Computed values

formula	symmetry	functional	remark	Debye temperature from elastic wave velocities [K]
SrIrZn₂	R3m, #160	PBEsol	-	217.4
InHgBi2P2	Pm	PBEsol	-	151.5
Y₂CrAlO₆	P4/mmm, #123	r2SCAN	not the ground state	729.6